At the r2SCAN+rVV10 level, the (010) facet of BaAu2SnS4 [C2221] (Ba-terminated, with 2 S beneath) shows a directionally averaged tensile surface stress of 0.3 N/m. At the r²SCAN level, the (001) facet of YHf2Sn [Cmcm] (YHf2Sn-terminated, with YHf2Sn beneath) shows a directionally averaged tensile surface stress of 1.7 N/m. At the r²SCAN level, the (110) surface of Cu3NbO4 [I-42m] (ending in half a plane of Cu over O) shows a directionally averaged tensile surface stress of -1.7 N/m. At the r²SCAN level, the (100) facet of CrGa4 [Im-3m] (terminated by a half-occupied layer of Cr, with 4 Ga beneath) shows a directionally averaged tensile surface stress of 0.5 N/m. According to r2SCAN+rVV10, the (10-11) facet of rhombohedral SbI3 [R-3] (I-terminated, with I and Sb beneath) has a directionally averaged tensile surface stress of -0.1 N/m. At the r²SCAN level, the (11-20) facet of La3FeSiS7 [P63] (La-terminated, with La and S beneath) shows a directionally averaged tensile surface stress of 0.4 N/m. At the r²SCAN level, the (110) facet of Sb3O7F [Cmmm] (terminated by a half-occupied layer of F, with O beneath) shows a directionally averaged tensile surface stress of 1.1 N/m. At the r²SCAN level, the (110) surface of MgSc5N6 [C2/m] (ending in half a plane of Sc over N, Sc, N and Sc) shows a directionally averaged tensile surface stress of -0.5 N/m. According to r²SCAN, the (10-1) surface of Ni2GeSi [P21/m] (ending in Ge over Si) has a directionally averaged tensile surface stress of 2.9 N/m. At the r²SCAN level, the (10-11) facet of Ba9Sn3N2 [P-3m1] (terminated by a half-occupied layer of Ba6N2, with Ba beneath) shows a directionally averaged tensile surface stress of 0.4 N/m. At the r²SCAN level, the (001) facet of MgCd [Pmma] (Cd-terminated, with Mg beneath) shows a directionally averaged tensile surface stress of 0.3 N/m. At the r2SCAN+rVV10 level, the (10-14) surface of Zn2P2Se6 [R-3] (ending in Se (out of ZnSe2) over ZnSe (out of ZnSe2) and P) shows a directionally averaged tensile surface stress of 0.3 N/m.